Computed values

With r2SCAN+D3(BJ), we obtain for W3SnS6Se2 (space group P3m1) a unit cell volume (12 atoms) of 235.6 Å³.
Calculations on FeTc2O8 (space group C2/m) with r2SCAN+rVV10 yield a unit cell volume (22 atoms) of 312.0 Å³.
With r²SCAN, we obtain for vacancy-ordered double perovskite Cs2TeBr6 a volume of the conventional unit cell (36 atoms) of 1353 Å³ and a volume per atom of 37.58 Å³.
With vdW-DF-cx, we obtain for AgAuF4 (space group I4/mcm) a volume of the unit cell of 355.3 Å³ and a number of formula units Z of 4.
With AM05, we obtain for Y3TiO (space group Pm-3m) a volume of the unit cell (Z = 1) of 105.1 Å³ and a volume per atom of 21.03 Å³.
With PBEsol, we obtain for InSb2 (space group P6/mmm) a cell volume V (Z = 1) of 80.64 Å³.
With r²SCAN, we obtain for Sc3Hf2TaPt6 (space group Cmmm) a cell volume V (24 atoms) of 426.9 Å³.
Calculations on CdPtTeO6 (space group P-31c) with r2SCAN+rVV10 yield a cell volume (18 atoms) of 222.8 Å³.
Calculations on GaSeS (space group P-1) with LDA yield a volume of the conventional unit cell of 130.5 Å³ and a number of formula units Z of 2.
Calculations on K3SmGa3B12S12I (space group P6_322) with PBEsol yield a unit cell volume (Z = 2) of 1327 Å³ and a volume per atom of 20.73 Å³.
With PBEsol, we obtain for BaZnOS (space group P3m1) a volume of the conventional unit cell of 83.31 Å³, a number of atoms in the cell of 4 and a volume per atom of 20.83 Å³.
With PET-OMat-S (machine-learned potential), we obtain for RuCoNi2Si8 (space group Cmmm) a volume of the conventional unit cell (Z = 2) of 327.9 Å³ and a volume per atom of 13.66 Å³.